1. tetragonal Cs5AgO2Te in P4/mmm: r2SCAN+rVV10 hole effective mass in the ab plane 1.3 m_0, mh* along c 29 m_0
2. tetragonal Ba2Au4In3Sn in P-4m2: DFT-r2SCAN volume-normalized absorption cross section of a small nanosphere in water (400–700 nm) 25 μm²/μm³, volume-normalized absorption cross section of a small nanosphere in water (700–1350 nm) 4.8 μm²/μm³
3. orthorhombic YbCoGe2 in Cmcm: DFT-r2SCAN density of states at the Fermi energy including spin-orbit interaction 1.45 per eV per atom
4. orthorhombic KCaF3 in Pnma, S atom occupying a F lattice site (S_{F}), on the 8d position, fractional coordinates 0.21, 0.54, 0.71: DD-RSH-CAM (remark: further charges may be stable) (+2/+3) thermodynamic transition level above the valence band edge 5.32 eV, (+2/+3) thermodynamic transition level below the conduction band edge 8.00 eV, (+1/+2) thermodynamic transition level above the valence band edge 5.67 eV, (+1/+2) thermodynamic transition level below the conduction band edge 7.65 eV, (0/+1) thermodynamic transition level above the valence band edge 6.34 eV, (0/+1) thermodynamic transition level below the conduction band edge 6.98 eV
5. AuSiAs in R3m, -3% uniaxial strain along [11-20]: DFT-PBEsol total energy per atom referenced to zero strain 6.295 meV/atom, stress along the uniaxial loading direction (positive for tension) -3.115 GPa
6. monoclinic ordered CuInTe0.5S1.5 in C2, Mg atom occupying a Cu lattice site (Mg_{Cu}), growth conditions most conducive to defect formation: r2SCAN with HSE06 band edges defect formation enthalpy with the Fermi energy at midgap 0.33 eV
7. tetragonal LaAu2Ge2 in I4/mmm: DFT-r2SCAN L* value 78, a* (CIELAB colour) -1, colour coordinate b* 1, metric chroma C*ab 2
8. orthorhombic Ba2SrS3 in Immm, electron transport: r2SCAN+SOC Seebeck coefficient at 300 K and a carrier concentration of 1e+18 cm⁻³ -500 μV/K, Seebeck coefficient at 300 K and a carrier concentration of 1e+19 cm⁻³ -305 μV/K, Seebeck coefficient at 300 K and a carrier concentration of 1e+20 cm⁻³ -130 μV/K, Seebeck coefficient at 300 K and a carrier concentration of 1e+21 cm⁻³ -31 μV/K
9. triclinic Lu4Zr3O12 in P1, Zr interstitial (Zr_{i}): r2SCAN with HSE06 band edges zero-phonon line (ZPL) for hole capture at q = +3 3.62 eV, relaxation energy for hole capture in charge state +3 1.07 eV, mean phonon energy ħω for hole capture at q = +3 62 meV, lower-bound Huang-Rhys factor for capture of a hole by the defect with charge +3 17.1, classical hole capture barrier (q = +3) 1.52 eV, luminescence peak if a centre of charge +3 captures a hole radiatively 2.55 eV
10. V3B4(112) on a CaAgAs(10-10) substrate: r2SCAN+rVV10 shortest nearest-neighbor distance across the interface 2.07 Å, interface dipole (ID) 1.35 eV
11. orthorhombic Y2Ag3Zn in Pmm2: DFT-r2SCAN closest Ag–Zn contact distance 2.62 Å, nearest-neighbour Ag–Ag distance 2.74 Å, closest Y–Ag contact distance 3.12 Å, closest Y–Zn contact distance 3.16 Å
12. hexagonal Hf3Zr3FeBi2 in P-62m: DFT-r2SCAN C11 190 GPa, C12 86.4 GPa, C13 75.7 GPa, C33 153 GPa, C44 80.7 GPa
13. KLaTiO4 in P4/nmm: DFT-r2SCAN centroid of the K-projected phonon DOS 146 cm-1, centroid of the La-projected phonon DOS 135 cm-1, centroid of the Ti-projected phonon DOS 346 cm-1, centroid of the O-projected phonon DOS 383 cm-1
14. orthorhombic V3GaN in Cmcm: DFT-r2SCAN DOS(EF) 0.49 per eV per atom
15. tetragonal Mg2YRu2 in I4/mmm: DFT (LDA) (remark: doubtful) mean atomic volume 18.8 A^3/atom
16. hexagonal Ti3GeN2 in P63/mmc, (11-20) plane strained biaxially by -0.75%: MS0 N(E) within ~0.4 eV of EF 0.428 states/eV per atom